Simulation summary

Crystal; Space group; Functional; Result
HfFeAl2; Pnma; DFT-r2SCAN; "avg. Bader charge (Hf) 1.35 e; avg. Bader charge (Fe) -3.12 e; avg. Bader charge (Al) 0.88 e"
Y2FeCo; Amm2; DFT-r2SCAN; "avg. Bader charge (Y) 1.43 e; avg. Bader charge (Fe) -1.27 e; avg. Bader charge (Co) -1.59 e"
Nb5SiB2; I4/mcm; DFT-r2SCAN; "avg. Bader charge (Nb) 0.86 e; avg. Bader charge (Si) -1.56 e; avg. Bader charge (B) -1.37 e"
tetragonal Ti₄Rh₄Pt₅; I4/m, tetragonal; DFT-r2SCAN; "avg. Bader charge (Ti) 1.58 e; avg. Bader charge (Rh) -0.54 e; avg. Bader charge (Pt) -0.84 e"